Compound  Space group  Method  Remark  Result
MnPb4Se2Te3  I4mm, tetragonal  TPSSh  not the ground state  total spin moment 5.0 μB per formula unit
RuCeSi2  P2_1/m, monoclinic  r²SCAN  -  net magnetic moment 0.00 μB/formula unit
Rh6La2B  Fm-3m, cubic  r²SCAN  -  total spin moment 0.00 μB/formula unit
GaCo2Y2  Immm, orthorhombic  r²SCAN  -  net magnetic moment 2.38 μB per formula unit
Al3CuTe5  P1, triclinic  BEEF-vdW  -  total magnetic moment 0.00 μB/formula unit
GaNdBaO4  P2_12_12_1, orthorhombic  r²SCAN  4f moments left out  magnetic moment per formula unit 0.00 μB
Ti2O3  Cc  r2SCAN+U  -  net magnetic moment per formula unit 0.00 μB
TlLiS2  P-3m1, trigonal  r2SCAN+rVV10  -  total magnetic moment per formula unit 0.00 μB